Task: estimate the r2SCAN meta-GGA result for RbK2ScV2O8 in P-3m1.
Answer: energy above hull 0.0 meV/atom, cohesive energy 5.55 eV/atom and density 3.35 g/cm³

Task: estimate the r²SCAN+rVV10 result for C6H14N8NiO2 in P21/c.
Answer: energy above hull 271 meV/atom, cohesive energy 4.25 eV/atom and density 1.82 g/cm³